Formula	Symmetry	Theory	Average volume per atom [A^3/atom]
CsK2CuO2	I4/mmm	r²SCAN	22.4